{"compound": "TiGe3O8", "space_group": "#65", "method": "r²SCAN", "modulus of elasticity in shear [GPa]": 139, "modulus of elasticity [GPa]": 351}
{"compound": "Ba3LuRu2O9", "space_group": "#194", "method": "r²SCAN", "modulus of elasticity in shear [GPa]": 62.6, "modulus of elasticity [GPa]": 162, "Poisson ratio (ν)": 0.30, "density [g/cc]": 7.22, "bulk modulus [GPa]": 134, "universal anisotropy": 0.17}
{"compound": "Ti3Ir2CuGaAl2", "space_group": "#38", "method": "r²SCAN", "modulus of elasticity in shear [GPa]": 92.6, "modulus of elasticity [GPa]": 237, "Poisson ratio (ν)": 0.28, "density [g/cc]": 8.92, "bulk modulus [GPa]": 178, "universal anisotropy": 0.06}
{"compound": "Ga3VO7", "space_group": "#160", "method": "r²SCAN", "modulus of elasticity in shear [GPa]": 58, "modulus of elasticity [GPa]": 155}
{"compound": "Sr2Ir", "space_group": "Fm-3m", "method": "r²SCAN", "modulus of elasticity in shear [GPa]": 17, "modulus of elasticity [GPa]": 45}
{"compound": "HfTi2TaN4", "space_group": "#123", "method": "r²SCAN", "modulus of elasticity in shear [GPa]": 183, "modulus of elasticity [GPa]": 458}
{"compound": "InAlBi2", "space_group": "I-42d", "method": "r2SCAN+rVV10", "modulus of elasticity in shear [GPa]": 20.9, "modulus of elasticity [GPa]": 53.8, "Poisson ratio (ν)": 0.29, "density [g/cc]": 6.70, "bulk modulus [GPa]": 41.9, "universal anisotropy": 0.60}
{"compound": "Y2Ni2In", "space_group": "#65", "method": "r²SCAN", "modulus of elasticity in shear [GPa]": 39.4, "modulus of elasticity [GPa]": 102, "Poisson ratio (ν)": 0.30, "density [g/cc]": 6.70, "bulk modulus [GPa]": 83.7, "universal anisotropy": 0.75}
{"compound": "Na2LiMn(CO3)(PO4)", "space_group": "#1", "method": "r2SCAN+U", "modulus of elasticity in shear [GPa]": 27, "modulus of elasticity [GPa]": 69}
{"compound": "Bi2O2S", "space_group": "#58", "method": "r2SCAN+rVV10", "modulus of elasticity in shear [GPa]": 26, "modulus of elasticity [GPa]": 69}
{"compound": "Li8TiS6", "space_group": "#185", "method": "r²SCAN", "modulus of elasticity in shear [GPa]": 21, "modulus of elasticity [GPa]": 53}
{"compound": "Er5S7", "space_group": "C2/m", "measured": "density = 6.71 g/cm³ (x-ray)", "method": "r²SCAN", "modulus of elasticity in shear [GPa]": 44.4, "modulus of elasticity [GPa]": 114, "Poisson ratio (ν)": 0.28, "density [g/cc]": 6.66, "bulk modulus [GPa]": 87.0, "universal anisotropy": 0.43}
{"compound": "AgMnOTe", "space_group": "#129", "method": "r²SCAN", "modulus of elasticity in shear [GPa]": 23.3, "modulus of elasticity [GPa]": 62.7, "Poisson ratio (ν)": 0.35, "density [g/cc]": 6.40, "bulk modulus [GPa]": 56.8, "universal anisotropy": 4.9}
{"compound": "Ag2HgSnSeS3", "space_group": "#1", "method": "r2SCAN+rVV10", "modulus of elasticity in shear [GPa]": 12, "modulus of elasticity [GPa]": 32}
{"compound": "K4Li2WNiAs4", "space_group": "I222", "method": "r2SCAN+rVV10", "modulus of elasticity in shear [GPa]": 19, "modulus of elasticity [GPa]": 48}
{"compound": "DyMgPd", "space_group": "#189", "method": "r²SCAN", "modulus of elasticity in shear [GPa]": 17.6, "modulus of elasticity [GPa]": 49.2, "Poisson ratio (ν)": 0.39, "density [g/cc]": 7.59, "bulk modulus [GPa]": 77.2, "universal anisotropy": 0.34}
{"compound": "Fe3Zn", "space_group": "#225", "method": "r²SCAN", "modulus of elasticity in shear [GPa]": 52, "modulus of elasticity [GPa]": 142}
{"compound": "Mo3Ir", "space_group": "#223", "method": "r²SCAN", "modulus of elasticity in shear [GPa]": 118, "modulus of elasticity [GPa]": 313}
{"compound": "Sr10N5BrCl4", "space_group": "R-3m", "method": "r²SCAN", "modulus of elasticity in shear [GPa]": 32.4, "modulus of elasticity [GPa]": 80.6, "Poisson ratio (ν)": 0.24, "density [g/cc]": 4.16, "bulk modulus [GPa]": 52.5, "universal anisotropy": 0.20}
{"compound": "Pt2Zn3Sn2", "space_group": "P63/mmc", "method": "r2SCAN+rVV10", "modulus of elasticity in shear [GPa]": 43, "modulus of elasticity [GPa]": 117}
{"compound": "ordered RhGa0.8Al0.2", "space_group": "#123", "method": "r²SCAN", "modulus of elasticity in shear [GPa]": 83.9, "modulus of elasticity [GPa]": 222, "Poisson ratio (ν)": 0.32, "density [g/cc]": 10.1, "bulk modulus [GPa]": 212, "universal anisotropy": 0.03}
{"compound": "FeCoBe", "space_group": "#107", "method": "r²SCAN", "modulus of elasticity in shear [GPa]": 73, "modulus of elasticity [GPa]": 190}